Calculated properties

| Formula | Symmetry | Case | Theory | Result | measured |
|---|---|---|---|---|---|
| rutile GeO2 | P42/mnm | - | DFT-PBEsol | lowest zone-centre optic mode frequency (negative when imaginary) 150.7 cm-1; average linear thermal expansion coefficient at 300 K 5.463 ppm/°C; α_⊥c(300 K) 6.876 ppm/°C; linear thermal expansivity along c at 300 K 2.637 ppm/°C; Grüneisen parameter at 300 K 1.196; C_p at 300 K 52.35 J/(mol K) | linear thermal expansion coefficient = 4.51 10⁻⁶/K (tetragonal, 300 K, directional average), linear thermal expansion coefficient = 7.01 10⁻⁶/K (tetragonal, in the basal plane, 300 K), linear thermal expansion coefficient = 1.7 10⁻⁶/K (rutile, along c, 298 K), Grüneisen parameter = 1.166 (rutile, 293 K, thermal, from Hill average bulk modulus, ultrasonic pulse), heat capacity = 50.166 J/(mol K) (tetragonal, 298 K) |
| A15 trivanadium silicide (V3Si) | - | - | DFT-PBEsol | lowest zone-centre optic mode frequency (negative when imaginary) 91.86 cm-1; average linear thermal expansion coefficient at 300 K 7.203 ppm/°C; Grüneisen parameter at 300 K 1.485; C_p at 300 K 92.96 J/(mol K); S(298.15 K) 97.16 J/(mol K) | linear thermal expansion coefficient = 8 10⁻⁶/K (A15, Cr3Si type), heat capacity = 91.4 J/(mol K) (298.15 K), standard entropy = 101.46 J/(mol K) (298 K) |
| Al2PAs | I-42d | - | PET-OMAD-S (machine-learned potential) | lowest zone-centre optic mode frequency (negative when imaginary) 98.66 cm-1; average linear thermal expansion coefficient at 300 K 3.114 ppm/°C; Grüneisen parameter at 300 K 0.430; C_p at 300 K 85.92 J/(mol K); S(298.15 K) 100.36 J/(mol K) | - |
| AlBP2 | P-4m2 | - | DFT-PBEsol | lowest zone-centre optic mode frequency (negative when imaginary) 180.2 cm-1; average linear thermal expansion coefficient at 300 K 3.341 ppm/°C; α_⊥c(300 K) 3.351 ppm/°C; linear thermal expansivity along c at 300 K 3.320 ppm/°C; Grüneisen parameter at 300 K 0.586; C_p at 300 K 74.40 J/(mol K) | - |
| rutile-type osmium dioxide (OsO2) | - | at 5 GPa | PET-OMAD-S (machine-learned potential) | lowest zone-centre optic mode frequency (negative when imaginary) 155.8 cm-1; average linear thermal expansion coefficient at 300 K 1.645 ppm/°C; Grüneisen parameter at 300 K 0.518; C_p at 300 K 53.40 J/(mol K); S(298.15 K) 52.11 J/(mol K) | OsO2 (P42/mnm) at ambient pressure: standard entropy = 51.882 J/(mol K) (298 K); OsO2 (rutile, P42/mnm) at ambient pressure: linear thermal expansion coefficient = 2.1 10⁻⁶/K (in the basal plane, 298 K); OsO2 (tetragonal, P42/mnm) at ambient pressure: heat capacity = 57.09 J/(mol K) (298 K) |
| NaTl-type LiCd | - | - | PET-OMAD-S (machine-learned potential) | lowest zone-centre optic mode frequency (negative when imaginary) 119.8 cm-1; average linear thermal expansion coefficient at 300 K 26.54 ppm/°C; Grüneisen parameter at 300 K 1.560; C_p at 300 K 47.76 J/(mol K); S(298.15 K) 69.34 J/(mol K) | linear thermal expansion coefficient = 38 10⁻⁶/K (293 K) |
| BaMg2Si2 | I4/mmm, no. 139 | - | PET-OMAD-S (machine-learned potential) | lowest zone-centre optic mode frequency (negative when imaginary) 119.8 cm-1; average linear thermal expansion coefficient at 300 K 14.91 ppm/°C; Grüneisen parameter at 300 K 1.302; C_p at 300 K 117.30 J/(mol K); S(298.15 K) 154.45 J/(mol K) | - |
| LiNbO3-type LiOsO3 | R3c | - | DFT-PBEsol | lowest zone-centre optic mode frequency (negative when imaginary) 173.1 cm-1; average linear thermal expansion coefficient at 300 K 9.189 ppm/°C; Grüneisen parameter at 300 K 1.447; C_p at 300 K 96.90 J/(mol K); S(298.15 K) 87.95 J/(mol K) | - |
| BeZnSeTe | R3m, no. 160 | - | PET-OMAD-S (machine-learned potential) | lowest zone-centre optic mode frequency (negative when imaginary) 58.93 cm-1; average linear thermal expansion coefficient at 300 K 8.023 ppm/°C; α_⊥c(300 K) 9.287 ppm/°C; linear thermal expansivity along c at 300 K 5.497 ppm/°C; Grüneisen parameter at 300 K 0.868; C_p at 300 K 89.00 J/(mol K) | - |
| PbCl2-type barium chloride (BaCl2) | - | - | DFT-PBEsol | lowest zone-centre optic mode frequency (negative when imaginary) 33.00 cm-1; average linear thermal expansion coefficient at 300 K 26.71 ppm/°C; Grüneisen parameter at 300 K 1.882; C_p at 300 K 75.69 J/(mol K); S(298.15 K) 124.80 J/(mol K) | heat capacity = 75.1 J/(mol K) (298.15 K), standard entropy = 126 J/(mol K) (298.15 K) |
| hcp Zn | P63/mmc | at 8 GPa | DFT-PBEsol | lowest zone-centre optic mode frequency (negative when imaginary) 83.41 cm-1; average linear thermal expansion coefficient at 300 K 21.53 ppm/°C; Grüneisen parameter at 300 K 2.381; C_p at 300 K 25.04 J/(mol K); S(298.15 K) 37.14 J/(mol K) | Zn (P63/mmc) at ambient pressure: linear thermal expansion coefficient = 29 10⁻⁶/K (293 to 373 K), Grüneisen parameter = 2.1; Zn (hcp, P63/mmc) at ambient pressure: standard entropy = 41.63 J/(mol K) (298.15 K); Zn (hexagonal, P63/mmc) at ambient pressure: heat capacity = 25.2 J/(mol K) (293 K) |
| GaAlP2 | P3m1 | - | DFT-PBEsol | lowest zone-centre optic mode frequency (negative when imaginary) 85.77 cm-1; average linear thermal expansion coefficient at 300 K 3.636 ppm/°C; α_⊥c(300 K) 3.726 ppm/°C; linear thermal expansivity along c at 300 K 3.458 ppm/°C; Grüneisen parameter at 300 K 0.537; C_p at 300 K 85.12 J/(mol K) | - |
| Heusler TiFe2Sn | Fm-3m | - | DFT-PBEsol | lowest zone-centre optic mode frequency (negative when imaginary) 236.1 cm-1; average linear thermal expansion coefficient at 300 K 8.264 ppm/°C; Grüneisen parameter at 300 K 1.793; C_p at 300 K 92.40 J/(mol K); S(298.15 K) 103.92 J/(mol K) | - |
| L21 NbRu2Al | - | at 9 GPa | DFT-PBEsol | lowest zone-centre optic mode frequency (negative when imaginary) 220.6 cm-1; average linear thermal expansion coefficient at 300 K 5.099 ppm/°C; Grüneisen parameter at 300 K 1.657; C_p at 300 K 90.04 J/(mol K); S(298.15 K) 98.04 J/(mol K) | - |
| zincite (zinc(II) oxide) (ZnO) | - | - | DFT-PBEsol | lowest zone-centre optic mode frequency (negative when imaginary) 94.85 cm-1; average linear thermal expansion coefficient at 300 K 3.495 ppm/°C; Grüneisen parameter at 300 K 0.541; C_p at 300 K 40.32 J/(mol K); S(298.15 K) 45.24 J/(mol K) | linear thermal expansion coefficient = 6.84 10⁻⁶/K (hexagonal), Grüneisen parameter = 0.81, heat capacity = 40.25 J/(mol K) (zincite, 298 K), standard entropy = 43.64 J/(mol K) (zincite, 298 K) |
| L12 Pt3Sn | Pm-3m, no. 221 | at 9 GPa | PET-OMAD-S (machine-learned potential) | lowest zone-centre optic mode frequency (negative when imaginary) 104.6 cm-1; average linear thermal expansion coefficient at 300 K 11.45 ppm/°C; Grüneisen parameter at 300 K 3.327; C_p at 300 K 99.88 J/(mol K); S(298.15 K) 160.76 J/(mol K) | - |